First-principles data

1. BPS4 (P21): G₀W₀@r²SCAN offset of the lowest direct bandgap above the fundamental bandgap in one-shot GW before excitonic corrections 0.11 eV